BaMg2Sb2 (0001)/TlSe (100) / r2SCAN+rVV10 / work of separation: 0.578 J/m² / shortest distance across: 2.54 Å / interface dipole: -1.03 eV
C12H10F3N3O (P-1, No. 2) / r2SCAN+rVV10 / electron density of states mass: 13 m_e / effective density of conduction states at 300 K: 1.2e+21 per cm³ / distance to the next conduction band: 0.03 eV / hole mass: 35 m_e / hole density of states mass: 16 m_e / effective density of valence states at 300 K: 1.7e+21 per cm³
CaLaPdCu (Amm2, No. 38) / PBEsol / formation energy: -0.43 eV per atom
FeTh2S5 (C2/c, No. 15) / r²SCAN / formation energy: -1.85 eV per atom
Cu2CdGeTe2S2 (C2), electrons / HSE06 + SOC / Seebeck coefficient at 900 K (doping 1e+18 per cm³): -462 μV/K / Seebeck coefficient at 900 K (doping 1e+19 per cm³): -283 μV/K / Seebeck coefficient at 900 K (doping 1e+20 per cm³): -156 μV/K
Hf4Cd4InAl (Cmmm, No. 65), no spin / r2SCAN+rVV10 / density: 10.78 g/cm³ / cohesive energy: 4.02 eV/atom / states at Fermi level: 0.537 per eV per atom
La3Si2O7Cl3 (P21, No. 4) / r²SCAN / energy above hull: 0.0 meV/atom / cohesive energy: 6.32 eV/atom / density: 4.67 g/cm³
orthorhombic scandium molybdate, electron transport / r2SCAN + SOC / highest power factor over relaxation time (300 K): 8.5 ×10¹⁰ W/(m K² s) / highest power factor over relaxation time (600 K): 13 ×10¹⁰ W/(m K² s) / highest power factor over relaxation time (900 K): 14 ×10¹⁰ W/(m K² s)
BaYB12 (Fm-3m, No. 225) / r²SCAN / interband ε2 (0.5 eV): 25 / interband ε2 (0.75 eV): 11 / interband ε2 (1 eV): 3.5 / interband ε2 (1.25 eV): 1.5 / interband ε2 (1.5 eV): 0.89 / interband ε2 (2 eV): 0.91
In2GeS4 (100) surface (C2/m, No. 12), top layer a half-occupied layer of Ge, then S / r²SCAN / outer atoms move out from slab middle (Ge): -0.37 Å
a-Al0.61Si0.21La0.18O0.8N0.54 / r2SCAN+rVV10 (remark: a learned potential made the glass) / density: 3.874 g/cm³ / Young's modulus: 145.781 GPa / mean coordination of the cations: 4.690 / mean bond length: 2.012 Å / formation energy: -2.482 eV/atom
Co4B6O13 (I-43m, No. 217) / r2SCAN+U / bulk modulus: 197 GPa